[HSE] Ga₃AlIn₂As₄P₂ (Cm): mean separation ⟨d⟩ between aluminum and its 4 closest neighbors = 2.450 Å, mean separation ⟨d⟩ between gallium and its 4 closest neighbors = 2.466 Å